Q: What does HSE06 give for TiMoAuAl₅ (#25)?
A: The unit-cell volume (Z = 1) is 123.2 Å³.

Task: estimate the r2SCAN+D3 result for rock-salt VN (Fm-3m).
Answer: volume of the conventional unit cell (8 atoms) 70.32 Å³

Task: estimate the HSE06 result for Au₂ZnSnSeTe₃ (#8).
Answer: cell volume V 483.7 Å³ and number of atoms in the cell 16

Task: estimate the r2SCAN result for La₅Pd₂Al₃ (#63).
Answer: volume of the unit cell 1089 Å³ and number of atoms in the cell 40

Q: What does OFR2 give for 2H delafossite AgAlO₂?
A: The unit cell volume (Z = 2) is 87.69 Å³.

Task: estimate the r2SCAN result for CdIn₂S₄ (#82).
Answer: unit cell volume 366.4 Å³ and number of atoms in the cell 14

Q: What does r2SCAN+SOC give for BeSiSb₂ (#122)?
A: The unit cell volume is 393.0 Å³ and the number of atoms in the cell is 16.

Task: estimate the PBEsol result for Ta₂WAl₃ (#166).
Answer: unit-cell volume (hexagonal axes, 18 atoms) 285.2 Å³

Task: estimate the r2SCAN result for Ti3Pt (Pm-3m).
Answer: volume of the unit cell (Z = 1) 64.48 Å³

Task: estimate the r2SCAN result for NaZn₁₁ (#141).
Answer: unit-cell volume 748.3 Å³ and number of atoms in the cell 48

Task: estimate the BEEF-vdW result for CaTaN₂ (#166).
Answer: conventional cell volume (hexagonal axes, Z = 3) 147.0 Å³

Task: estimate the r2SCAN result for Zn2TiWN4 (R3m).
Answer: volume of the unit cell (hexagonal axes, 24 atoms) 252.2 Å³